1. RbLiRhF6 (P312): r²SCAN volume of the unit cell (9 atoms) 146.2 Å³